Computed values

With r²SCAN, we obtain for PdLi₂NaCl₆ [P1, no. 1] an effective mass of holes at an angle of 16° to [01−1] of 5.2 m_e, an effective mass of holes at an angle of 6° to [1−1−1] of 10 m_e and an effective mass of holes at 18° to the a-axis of 21 m_e.
Calculations on NpCoRbN₃ [P-1, no. 2] with r²SCAN yield a hole eff. mass (4° from bc-plane normal) of 0.37 m_e and an effective mass of holes at an angle of 4° to [01−1] of 4.2 m_e.
Calculations on K3AgH4 [Imm2] with r²SCAN yield a hole effective mass along b of 2.3 m_e, a hole effective mass along the a axis of 2.9 m_e and a hole effective mass along the c axis of 4.5 m_e.
With r2SCAN+rVV10, we obtain for Tl₃RbI₄ [Cmmm, no. 65] a hole effective mass along the c axis of 0.42 m_e, a hole effective mass along b of 0.45 m_e and a hole effective mass along the a axis of 0.45 m_e.
With r2SCAN+rVV10, we obtain for NpLiCl₅ [C2/c, no. 15] a hole effective mass at 11° from the c axis of 6.9 m_e, a hole effective mass along b of 7.4 m_e and a hole eff. mass (11° from bc-plane normal) of 23 m_e.
Calculations on CuAlSnS4 [Imma] with r²SCAN yield a hole effective mass along the c axis of 0.82 m_e, a hole effective mass along the a axis of 0.83 m_e and a hole effective mass along b of 1.5 m_e.
Calculations on CrCuAgF₆ [C2/c, no. 15] with r2SCAN+U yield an effective mass of holes at an angle of 14° to [10−1] of 5.6 m_e and an effective mass of holes at an angle of 21° to [101] of 9.2 m_e.
Calculations on C₁₀H₂₀CdN₁₀O₁₀ [P-1, no. 2] with r2SCAN+rVV10 yield an effective mass of holes at 2° to the a-axis of 19 m_e.
With r²SCAN, we obtain for LiTlB₂F₈ [R-3, no. 148] an in-plane (ab) hole effective mass of 4.1 m_e.
With r2SCAN+rVV10, we obtain for SnGaAgSe₄ [I-4, no. 82] an in-plane (ab) hole effective mass of 0.73 m_e and a hole effective mass along the c axis of 0.89 m_e.
With r2SCAN+rVV10, we obtain for Na₂KSbSe₄ [I-42m, no. 121] an in-plane (ab) hole effective mass of 2.1 m_e and a hole effective mass along the c axis of 1.4 m_e.
With r²SCAN, we obtain for Mo₂Ba₃O₉ [R-3c, no. 167] an in-plane (ab) hole effective mass of 8.2 m_e and a hole effective mass along the c axis of 4.9 m_e.
Calculations on MnCs₂SiO₄ [Cmc2₁, no. 36] with r2SCAN+U yield a hole effective mass along the a axis of 0.94 m_e.
Calculations on PaBiSrO₂ [I4mm, no. 107] with r²SCAN yield an in-plane (ab) hole effective mass of 0.29 m_e and a hole effective mass along the c axis of 8.6 m_e.
With r²SCAN, we obtain for TiCr₂Li₂S₆ [C2/m, no. 12] a hole effective mass along b of 0.57 m_e, a hole effective mass along the a axis of 1.0 m_e and a m_h* (⊥ ab plane) of 6.4 m_e.
Calculations on C₄H₆O₂N₂ [Pc, no. 7] with r2SCAN+rVV10 yield a hole effective mass at 5° from the c axis of 1.8 m_e, a hole effective mass along b of 6.5 m_e and a hole eff. mass (5° from bc-plane normal) of 14 m_e.
Calculations on Mo₂TmO₇F [P2/c, no. 13] with r²SCAN yield a hole effective mass along the a axis of 1.0 m_e and a hole effective mass along the c axis of 4.1 m_e.
With r²SCAN, we obtain for Sm3IrO7 [Pm] a hole effective mass along b of 4.0 m_e, an effective hole mass m_h along the reciprocal axis a* of 7.6 m_e and a hole effective mass along the c axis of 12 m_e.
With r2SCAN+rVV10, we obtain for C4H4N6O7 [P-1] a hole effective mass m_h* at 6° from [010] of 24 m_e.
Calculations on Zn₂TlLiO₄ [I-42m, no. 121] with r²SCAN yield an in-plane (ab) hole effective mass of 1.6 m_e and a hole effective mass along the c axis of 1.9 m_e.
With r2SCAN+rVV10, we obtain for C₁₇H₁₆BrNO [P2₁, no. 4] a hole effective mass along b of 3.2 m_e and an effective mass of holes at 2° to the a-axis of 18 m_e.
Calculations on CdNa₂TeS [P3m1, no. 156] with r2SCAN+rVV10 yield an in-plane (ab) hole effective mass of 0.91 m_e and a hole effective mass along the c axis of 2.6 m_e.
With r2SCAN+rVV10, we obtain for C₁₄H₁₀ClN₃Pt [C2/c, no. 15] a hole effective mass along b of 6.6 m_e, an effective mass of holes at an angle of 14° to [10−1] of 7.3 m_e and a hole eff. mass (20° from ab-plane normal) of 12 m_e.
Calculations on C₂S₇Cl₆ [P-1, no. 2] with r2SCAN+rVV10 yield a hole effective mass m_h* at 18° from [010] of 3.3 m_e and an effective mass of holes at 11° to the a-axis of 4.8 m_e.